Calculated properties

BeSnAsP [Cc, No. 9], p-type carriers by HSE06 with spin–orbit coupling -> thermopower S with 1e+18 carriers/cm³ at 300 K 367 uV/K, thermopower S with 1e+19 carriers/cm³ at 300 K 192 uV/K, thermopower S with 1e+20 carriers/cm³ at 300 K 92 uV/K, thermopower S with 1e+21 carriers/cm³ at 300 K 35 uV/K
LaBiOSe2 [P4/nmm, No. 129], free carriers (electrons) by HSE06 with spin–orbit coupling -> thermopower S with 1e+18 carriers/cm³ at 300 K -447 uV/K, thermopower S with 1e+19 carriers/cm³ at 300 K -249 uV/K, thermopower S with 1e+20 carriers/cm³ at 300 K -71 uV/K
AgCuAl2Se4 [I-42m, No. 121], p-type carriers by HSE06 with spin–orbit coupling -> thermopower S with 1e+18 carriers/cm³ at 300 K 482 uV/K, thermopower S with 1e+19 carriers/cm³ at 300 K 298 uV/K, thermopower S with 1e+20 carriers/cm³ at 300 K 159 uV/K, thermopower S with 1e+21 carriers/cm³ at 300 K 64 uV/K
LiOH·H2O [C2/m, No. 12], p-type carriers by r2SCAN with spin–orbit coupling -> thermopower S with 1e+18 carriers/cm³ at 300 K 758 uV/K, thermopower S with 1e+19 carriers/cm³ at 300 K 560 uV/K, thermopower S with 1e+20 carriers/cm³ at 300 K 365 uV/K, thermopower S with 1e+21 carriers/cm³ at 300 K 194 uV/K
C3H4KN7O [P2_1, No. 4], p-type carriers by r2SCAN with spin–orbit coupling (remark: The holes are so heavy that they may hop rather than move in bands, which the calculation assumes) -> thermopower S with 1e+18 carriers/cm³ at 300 K 726 uV/K, thermopower S with 1e+19 carriers/cm³ at 300 K 528 uV/K, thermopower S with 1e+20 carriers/cm³ at 300 K 330 uV/K, thermopower S with 1e+21 carriers/cm³ at 300 K 134 uV/K
BaMgH4 [Cmcm, No. 63], p-type carriers by r2SCAN with spin–orbit coupling -> thermopower S with 1e+18 carriers/cm³ at 300 K 426 uV/K, thermopower S with 1e+19 carriers/cm³ at 300 K 234 uV/K, thermopower S with 1e+20 carriers/cm³ at 300 K 82 uV/K, thermopower S with 1e+21 carriers/cm³ at 300 K 22 uV/K
Ga2Se2S [Cc, No. 9], free carriers (electrons) by r2SCAN with spin–orbit coupling -> thermopower S with 1e+18 carriers/cm³ at 300 K -303 uV/K, thermopower S with 1e+19 carriers/cm³ at 300 K -128 uV/K, thermopower S with 1e+20 carriers/cm³ at 300 K -35 uV/K
GeTeSe [Immm, No. 71], p-type carriers by r2SCAN with spin–orbit coupling (remark: The undoped crystal's own electrons and holes change the coefficient by 10 μV/K or more up to 10²¹ per cm³ at 300 K, up to 10²¹ at 600 K and up to 10²¹ at 900 K, and the second set's often at heavier doping and lower temperature too. Those values hang on the overlap, and on giving electrons and holes the same relaxation time. r2SCAN can close a real gap) -> thermopower S with 1e+18 carriers/cm³ at 300 K 6 uV/K, thermopower S with 1e+19 carriers/cm³ at 300 K 6 uV/K, thermopower S with 1e+20 carriers/cm³ at 300 K 8 uV/K, thermopower S with 1e+21 carriers/cm³ at 300 K 10 uV/K
γ-lead tetragermanate, free carriers (electrons) by r2SCAN with spin–orbit coupling -> thermopower S with 1e+18 carriers/cm³ at 300 K -642 uV/K, thermopower S with 1e+19 carriers/cm³ at 300 K -444 uV/K, thermopower S with 1e+20 carriers/cm³ at 300 K -252 uV/K, thermopower S with 1e+21 carriers/cm³ at 300 K -94 uV/K
Sr2Mg(BO3)2 [C2/m], electrons by HSE06 with spin–orbit coupling -> thermopower S with 1e+18 carriers/cm³ at 300 K -424 uV/K, thermopower S with 1e+19 carriers/cm³ at 300 K -232 uV/K, thermopower S with 1e+20 carriers/cm³ at 300 K -80 uV/K, thermopower S with 1e+21 carriers/cm³ at 300 K -33 uV/K
Sr5Bi2Te2S6 [P-3m1, No. 164], p-type carriers by HSE06 with spin–orbit coupling -> thermopower S with 1e+18 carriers/cm³ at 300 K 381 uV/K, thermopower S with 1e+19 carriers/cm³ at 300 K 186 uV/K, thermopower S with 1e+20 carriers/cm³ at 300 K 45 uV/K
Na4SiO4 (tetrasodium silicate) [P-1, No. 2], free carriers (electrons) by r2SCAN with spin–orbit coupling -> thermopower S with 1e+18 carriers/cm³ at 300 K -398 uV/K, thermopower S with 1e+19 carriers/cm³ at 300 K -208 uV/K, thermopower S with 1e+20 carriers/cm³ at 300 K -66 uV/K
ordered Mg0.25Cd0.75O [Cmmm, No. 65], free carriers (electrons) by r2SCAN with spin–orbit coupling (remark: The undoped crystal's own electrons and holes change the coefficient by 10 μV/K or more up to 10¹⁸ per cm³ at 600 K and up to 10¹⁹ at 900 K, and the second set's often at heavier doping and lower temperature too. Those values hang on the gap, and on giving electrons and holes the same relaxation time. r2SCAN usually makes a gap too narrow. HSE06 gives these bands a gap of 1.33 eV) -> thermopower S with 1e+18 carriers/cm³ at 300 K -285 uV/K, thermopower S with 1e+19 carriers/cm³ at 300 K -114 uV/K, thermopower S with 1e+20 carriers/cm³ at 300 K -30 uV/K
Sr2NI (strontium nitride iodide) [R-3m, No. 166], p-type carriers by r2SCAN with spin–orbit coupling (remark: The holes are so heavy that they may hop rather than move in bands, which the calculation assumes) -> thermopower S with 1e+18 carriers/cm³ at 300 K 846 uV/K, thermopower S with 1e+19 carriers/cm³ at 300 K 647 uV/K, thermopower S with 1e+20 carriers/cm³ at 300 K 449 uV/K, thermopower S with 1e+21 carriers/cm³ at 300 K 253 uV/K
O1-NiO2 [P-3m1], holes by r2SCAN+U with spin–orbit coupling (remark: The undoped crystal's own electrons and holes change the coefficient by 10 μV/K or more up to 10¹⁸ per cm³ at 900 K, and the second set's often at heavier doping and lower temperature too. Those values hang on the gap, and on giving electrons and holes the same relaxation time. HSE06 gives these bands a gap of 2.48 eV) -> thermopower S with 1e+18 carriers/cm³ at 300 K 777 uV/K, thermopower S with 1e+19 carriers/cm³ at 300 K 579 uV/K, thermopower S with 1e+20 carriers/cm³ at 300 K 381 uV/K, thermopower S with 1e+21 carriers/cm³ at 300 K 186 uV/K
CuCd2GaS4 [Cm, No. 8], p-type carriers by r2SCAN with spin–orbit coupling (remark: The undoped crystal's own electrons and holes change the coefficient by 10 μV/K or more up to 10¹⁸ per cm³ at 300 K, up to 10¹⁹ at 600 K and up to 10²⁰ at 900 K, and the second set's often at heavier doping and lower temperature too. Those values, of which some even have their sign reversed, hang on the gap, and on giving electrons and holes the same relaxation time. r2SCAN usually makes a gap too narrow. HSE06 gives these bands a gap of 1.13 eV) -> thermopower S with 1e+18 carriers/cm³ at 300 K 557 uV/K, thermopower S with 1e+19 carriers/cm³ at 300 K 389 uV/K, thermopower S with 1e+20 carriers/cm³ at 300 K 199 uV/K, thermopower S with 1e+21 carriers/cm³ at 300 K 58 uV/K